DFT results

PBE+D3(BJ) run on hexagonal TiReS2Se2 (No. 187) finished: volume of the unit cell (Z = 1) = 111.1 Å³
GGA-PBEsol run on tetragonal BaAuInGe2 (No. 107) finished: volume of the unit cell = 239.2 Å³, number of atoms in the cell = 10